At the r2SCAN meta-GGA level, tetragonal AgBSe2 [I-42d] shows an isochoric heat capacity (50 K) of 31.6 J/(mol K), an isochoric heat capacity (100 K) of 55.2 J/(mol K), an isochoric heat capacity (200 K) of 76.8 J/(mol K), an isochoric heat capacity (298 K) of 86.8 J/(mol K), an isochoric heat capacity (600 K) of 96.0 J/(mol K) and an isochoric heat capacity (1000 K) of 98.4 J/(mol K).
At the r2SCAN+rVV10 level, monoclinic PdGeSeS2 [C2/m] shows an isochoric heat capacity (50 K) of 31.5 J/(mol K), an isochoric heat capacity (100 K) of 66.0 J/(mol K), an isochoric heat capacity (200 K) of 100.5 J/(mol K), an isochoric heat capacity (298 K) of 112.5 J/(mol K), an isochoric heat capacity (600 K) of 121.5 J/(mol K) and an isochoric heat capacity (1000 K) of 123.5 J/(mol K).
At the r2SCAN meta-GGA level, Mn5Si3-type Y5Si3 shows an isochoric heat capacity (50 K) of 56.0 J/(mol K), an isochoric heat capacity (100 K) of 125.6 J/(mol K), an isochoric heat capacity (200 K) of 174.4 J/(mol K), an isochoric heat capacity (298 K) of 187.2 J/(mol K), an isochoric heat capacity (600 K) of 196.0 J/(mol K) and an isochoric heat capacity (1000 K) of 198.4 J/(mol K). In experiments on Y5Si3 (P63/mcm), the heat capacity is 187.1 J/(mol K) (293.8 K).
At the r2SCAN+U level, rhombohedral SrLa3Mn3CrO12 [R3] shows an isochoric heat capacity (50 K) of 64 J/(mol K), an isochoric heat capacity (100 K) of 172 J/(mol K), an isochoric heat capacity (200 K) of 326 J/(mol K), an isochoric heat capacity (298 K) of 402 J/(mol K), an isochoric heat capacity (600 K) of 470 J/(mol K) and an isochoric heat capacity (1000 K) of 488 J/(mol K).
According to r2SCAN meta-GGA, triclinic ordered In0.5Ga1.5O3 [P-1] has an isochoric heat capacity (50 K) of 12.0 J/(mol K), an isochoric heat capacity (100 K) of 36.5 J/(mol K), an isochoric heat capacity (200 K) of 72.5 J/(mol K), an isochoric heat capacity (298 K) of 93.0 J/(mol K), an isochoric heat capacity (600 K) of 114.5 J/(mol K) and an isochoric heat capacity (1000 K) of 121.0 J/(mol K).
According to r2SCAN meta-GGA, rhombohedral Y3Ag2Al7 [R-3m] has an isochoric heat capacity (50 K) of 65 J/(mol K), an isochoric heat capacity (100 K) of 163 J/(mol K), an isochoric heat capacity (200 K) of 248 J/(mol K), an isochoric heat capacity (298 K) of 275 J/(mol K), an isochoric heat capacity (600 K) of 293 J/(mol K) and an isochoric heat capacity (1000 K) of 296 J/(mol K).
At the r2SCAN meta-GGA level, Sc2P3N7 [P-421m] shows an isochoric heat capacity (50 K) of 12 J/(mol K), an isochoric heat capacity (100 K) of 50 J/(mol K), an isochoric heat capacity (200 K) of 125 J/(mol K), an isochoric heat capacity (298 K) of 176 J/(mol K), an isochoric heat capacity (600 K) of 251 J/(mol K) and an isochoric heat capacity (1000 K) of 280 J/(mol K).
At the r2SCAN+rVV10 level, spinel Dy2CdS4 shows an isochoric heat capacity (50 K) of 51.1 J/(mol K), an isochoric heat capacity (100 K) of 103.6 J/(mol K), an isochoric heat capacity (200 K) of 148.4 J/(mol K), an isochoric heat capacity (298 K) of 161.7 J/(mol K), an isochoric heat capacity (600 K) of 171.5 J/(mol K) and an isochoric heat capacity (1000 K) of 173.6 J/(mol K).
At the r2SCAN meta-GGA level, AgZrSi2O7 [C2] shows an isochoric heat capacity (50 K) of 33 J/(mol K), an isochoric heat capacity (100 K) of 80 J/(mol K), an isochoric heat capacity (200 K) of 148 J/(mol K), an isochoric heat capacity (298 K) of 189 J/(mol K), an isochoric heat capacity (600 K) of 243 J/(mol K) and an isochoric heat capacity (1000 K) of 262 J/(mol K).
At the r2SCAN+U level, trigonal CoGeRuO6 [P-31c] shows an isochoric heat capacity (50 K) of 17.1 J/(mol K), an isochoric heat capacity (100 K) of 56.7 J/(mol K), an isochoric heat capacity (200 K) of 126.0 J/(mol K), an isochoric heat capacity (298 K) of 165.6 J/(mol K), an isochoric heat capacity (600 K) of 206.1 J/(mol K) and an isochoric heat capacity (1000 K) of 217.8 J/(mol K).
At the r2SCAN meta-GGA level, monoclinic CaTe2O5 [P21/c] shows an isochoric heat capacity (50 K) of 36.8 J/(mol K), an isochoric heat capacity (100 K) of 77.6 J/(mol K), an isochoric heat capacity (200 K) of 129.6 J/(mol K), an isochoric heat capacity (298 K) of 156.8 J/(mol K), an isochoric heat capacity (600 K) of 185.6 J/(mol K) and an isochoric heat capacity (1000 K) of 194.4 J/(mol K).
According to r2SCAN+U, monoclinic Bi2CoSnO6 [P21/c] has an isochoric heat capacity (50 K) of 49 J/(mol K), an isochoric heat capacity (100 K) of 105 J/(mol K), an isochoric heat capacity (200 K) of 176 J/(mol K), an isochoric heat capacity (298 K) of 208 J/(mol K), an isochoric heat capacity (600 K) of 238 J/(mol K) and an isochoric heat capacity (1000 K) of 245 J/(mol K).